Hf2CSe MAX phase / SevenNet-0 (machine-learned potential) / volume of the conventional unit cell: 127.8 Å³ / number of formula units Z: 2
InSb3Al4N8 (R3m) / r2SCAN / volume of the conventional unit cell (hexagonal axes, 48 atoms): 685.1 Å³
trigonal Co7Al2 (P-3m1, no. 164) / PET-OMat-S (machine-learned potential) / volume of the conventional unit cell: 102.2 Å³ / number of formula units Z: 1
orthorhombic SrRh2Ga2 (Fddd, no. 70) / r2SCAN / volume of the conventional unit cell: 814.2 Å³ / number of formula units Z: 8
cubic PdAu (Fd-3m, no. 227) / MACE-MPA-0 (machine-learned potential) / volume of the conventional unit cell (32 atoms): 533.1 Å³
rhombohedral zinc silicon nitride (R3m, no. 160) / PET-MAD-S 1.6 (machine-learned potential) / volume of the conventional unit cell (hexagonal axes, 12 atoms): 125.2 Å³
Mo4MnFeB4 (P4/m) / PBEsol / volume of the conventional unit cell (10 atoms): 102.8 Å³
cubic ScCo3C (Pm-3m, no. 221) / MACE-MPA-0 (machine-learned potential) / volume of the conventional unit cell (5 atoms): 54.49 Å³ / volume per atom: 10.90 Å³
tetragonal CdZn4SSe4 (I-4m2, no. 119) / PBEsol / volume of the conventional unit cell (20 atoms): 454.7 Å³
orthorhombic Zr3TiNi8 (Immm, no. 71) / r2SCAN / volume of the conventional unit cell (24 atoms): 328.8 Å³
K2ScInO4 (P-6m2) / r2SCAN / volume of the conventional unit cell (Z = 2): 226.2 Å³
monoclinic Ba4C4BrCl (C2, no. 5) / vdW-DF-cx / volume of the conventional unit cell: 516.9 Å³ / number of atoms in the cell: 20